Compound & Symmetry & Theory & Result \\
\hline
monoclinic CuGaLaO5Sr & Cm & r²SCAN & conventional cell volume 487.4 Å³; number of formula units Z 4 \\
rhombohedral CNTi2 & R-3m & MACE-MPA-0 (machine-learned potential) & conventional cell volume (hexagonal axes, Z = 3) 117.7 Å³; volume per atom 9.812 Å³ \\
MgSiN2 & R-3m & PET-OMat-S+D3(BJ) (machine-learned potential) & conventional cell volume (hexagonal axes, 12 atoms) 100.2 Å³ \\
orthorhombic Mo2NiPt & Pmmm & LDA & conventional cell volume 54.67 Å³; number of atoms in the cell 4 \\
Cd4SSe2Te & Amm2 & PET-OMAD-S (machine-learned potential) & conventional cell volume 458.9 Å³; number of formula units Z 2 \\
trigonal F2O6P2Ti & P-3m1 & rVV10 & conventional cell volume 142.7 Å³; number of atoms in the cell 11 \\
Sn3Sb2 & Pn-3m & PET-OMat-S (machine-learned potential) & conventional cell volume 362.7 Å³; number of atoms in the cell 10 \\
Rb4TlY3O8 & R-3m & r²SCAN & conventional cell volume (hexagonal axes) 817.9 Å³; number of atoms in the cell 48; volume per atom 17.04 Å³ \\